DFT results

* Li2TaNbO6 (space group R3): PET-OMat-S (machine-learned potential) conventional cell volume (hexagonal axes, 30 atoms) 327.9 Å³, volume per atom 10.93 Å³
* MgSn4Te5 (space group #166): GGA-PBEsol unit cell volume (hexagonal axes) 905.0 Å³, number of formula units Z 3